{"compound": "Cs2RbPb3I9", "space_group": "P-3m1", "method": "DFT (LDA)", "conventional cell volume (Z = 1) [Å³]": 693.1}
{"compound": "Ga3Ge2", "space_group": "P4/mbm", "method": "DFT (PBEsol)", "conventional cell volume [Å³]": 190.0, "number of formula units Z": 2}
{"compound": "Ir7Co", "space_group": "Fm-3m", "method": "hybrid DFT (HSE06)", "conventional cell volume [Å³]": 443.4, "number of atoms in the cell": 32, "volume per atom [Å³]": 13.86}
{"compound": "Sr2BiFeO6", "space_group": "R32", "method": "r2SCAN+U", "conventional cell volume (hexagonal axes, 60 atoms) [Å³]": 802.8}